First-principles data

With DFT (r2SCAN), we obtain for Nb15Al (#221) a DOS near EF (about ±0.4 eV) of 1.122 states/eV per atom. With hybrid DFT (HSE06), we obtain for Hf2GaN (P63/mmc) a DOS near EF (about ±0.4 eV) of 0.253 states/eV per atom. Calculations on ZrNbMo (#74) with r2SCAN+D3(BJ) yield a DOS near EF (about ±0.4 eV) of 1.020 states/eV per atom. Calculations on VW (#221) with DFT (PBEsol) yield a DOS near EF (about ±0.4 eV) of 0.880 states/eV per atom. With BLYP, we obtain for TaCu3 (#123) a DOS near EF (about ±0.4 eV) of 0.598 states/eV per atom. With DFT (PBEsol), we obtain for NaPoSe2 (#141) a DOS near EF (about ±0.4 eV) of 0.206 states/eV per atom. With r2SCAN+D3(BJ)-ATM, we obtain for neutral V_La (site 2 of 2) in LaZnAl (#44) (24-atom simulation cell) (remark: doubtful: the average over energy may be far from the value at the Fermi level itself, and can even change the other way) a DOS near EF (about ±0.4 eV) of 0.497 states/eV per atom. Calculations on BaLa2Co (#160) with DFT (LDA) yield a DOS near EF (about ±0.4 eV) of 1.079 states/eV per atom. With DFT (LDA), we obtain for VWBC (Pmm2) (2 + 2 superlattice) a DOS near EF (about ±0.4 eV) of 0.504 states/eV per atom. With DFT (r2SCAN), we obtain for RhAuCd2In2 (#99) (1/1 SL) a DOS near EF (about ±0.4 eV) of 0.467 states/eV per atom. With r2SCAN+SOC, we obtain for a neutral Rh vacancy in Ti2Rh (Cmcm) (36-atom cell) a DOS near EF (about ±0.4 eV) of 0.848 states/eV per atom. With PBEsol+SOC, we obtain for Pd2Ni (#139) (collinear AFM, moments changing sign from one (001) plane to the next) a DOS near EF (about ±0.4 eV) of 1.585 states/eV per atom, a largest local spin magnetic moment μ_spin of 0.795 μB, a magnitude of the largest atomic orbital magnetic moment of 0.084 μB and a total energy minus that of the run with ferromagnetic starting moments of 25.19 meV per Ni atom. With GAM, we obtain for FeZn3 (I4/mmm) a DOS near EF (about ±0.4 eV) of 0.611 states/eV per atom, a spin polarization ratio near the Fermi energy of -53.23 % and a largest local spin magnetic moment μ_spin of 2.429 μB. With DFT (PBEsol), we obtain for Mg_Nb in A15 niobium-germanium (#223) (Mg doping level: 16.7%) a DOS near EF (about ±0.4 eV) of 0.708 states/eV per atom. Calculations on TaS2 (R-3m) with DFT (LDA) yield a DOS near EF (about ±0.4 eV) of 0.473 states/eV per atom. Calculations on Cd_In in Sc3Ru2In3 (#189) (site fraction 1/9) with hybrid DFT (HSE06) yield a DOS near EF (about ±0.4 eV) of 0.506 states/eV per atom. With r2SCAN+SOC, we obtain for a neutral Al-on-In antisite in Zr2Pd2Ag2InAl (P-4m2) (32-atom cell) a DOS near EF (about ±0.4 eV) of 0.405 states/eV per atom. Calculations on Ir4CuAuZn6 (#12) (Immm ordering) with DFT (PBEsol) yield a DOS near EF (about ±0.4 eV) of 0.268 states/eV per atom and a ΔE relative to the C2/m configuration of -3.120 meV/atom. With hybrid DFT (HSE06), we obtain for TaPd2Al (#123) a DOS near EF (about ±0.4 eV) of 0.475 states/eV per atom and a maximum zone-centre vibrational frequency of the computational cell of 335.4 1/cm. Calculations on Ag_Cu in Pd5CuIn2 (#55) (site fraction 1/4) with SG4 yield a DOS near EF (about ±0.4 eV) of 0.451 states/eV per atom. Calculations on N_O (site 1 of 2) in Nb4O5 (#137) (N doping level: 5%) with hybrid DFT (HSE06) yield a DOS near EF (about ±0.4 eV) of 0.203 states/eV per atom. With hybrid DFT (HSE06), we obtain for Mg3Y3Pt2Cu (#157) a DOS near EF (about ±0.4 eV) of 0.588 states/eV per atom. Calculations on Cd_Zn (next to 6 Cu and 6 Zn) in Cu4Zn5 (#139) (site fraction 1/15) with DFT (PBEsol) yield a DOS near EF (about ±0.4 eV) of 0.238 states/eV per atom. With SCAN, we obtain for Mn2RuGa (P4/mmm) (at 2 GPa) a DOS near EF (about ±0.4 eV) of 0.497 states/eV per atom and a largest local spin magnetic moment μ_spin of 3.588 μB.